Calculated properties

compound; space group; functional; remark; result
K4Au2SbP; Amm2, No. 38; r²SCAN+rVV10; -; cell volume (16 atoms) 484.6 Å³
Tc2O3Cl4; C2/m, No. 12; r²SCAN+rVV10; -; cell volume V (18 atoms) 364.1 Å³
TiHgInB; P-3m1, No. 164; r²SCAN; -; "volume of the unit cell (8 atoms) 141.0 Å³; volume per atom 17.63 Å³"
FeGe16Si6O44(PO4); C2, No. 5; r²SCAN; -; "conventional cell volume (Z = 2) 1914 Å³; volume per atom 13.29 Å³"
Nb5Ga3; I4/mcm, No. 140; revPBE+D3; -; "unit-cell volume 516.8 Å³; number of atoms in the cell 32"
HfVO4; Pmn2_1, No. 31; MACE-MPA-0 (machine-learned potential); -; "unit cell volume 138.9 Å³; number of atoms in the cell 12"
Mg2AuZn3; P6_3/mmc, No. 194; r²SCAN; -; "unit cell volume (Z = 2) 197.8 Å³; volume per atom 16.48 Å³"
NaAg2F6; C2/c, No. 15; r²SCAN; -; cell volume V (Z = 4) 507.2 Å³
Zn2NCl; P3m1, No. 156; SevenNet-0+D3(BJ) (machine-learned potential); -; conventional cell volume (Z = 1) 68.20 Å³
Cs2ThO3; P6_3/mcm, No. 193; r²SCAN; -; "volume of the conventional unit cell 281.9 Å³; number of formula units Z 2"
Ba2BiRhO5; Cmcm, No. 63; r²SCAN+rVV10; -; "unit cell volume (72 atoms) 1156 Å³; volume per atom 16.06 Å³"
fluorite-type SrCl2; Fm-3m, No. 225; CHGNet 0.3.0+D3(BJ) (machine-learned potential); -; volume of the unit cell (Z = 4) 337.0 Å³
Zr3Sc3Ru2Pt4; I4/mmm, No. 139; SG4; -; "unit cell volume 416.2 Å³; number of atoms in the cell 24"
Mo2Co3Ni; P-6m2; GGA-PBEsol; doubtful; "unit cell volume 72.43 Å³; number of atoms in the cell 6"
Ti2RhNiSb2; R3m; PET-OMat-S (machine-learned potential); -; "volume of the conventional unit cell (hexagonal axes) 332.5 Å³; number of formula units Z 3"
Ga6Al2Se5S3; P3m1, No. 156; HSE06+D3; -; "cell volume 382.0 Å³; number of formula units Z 1"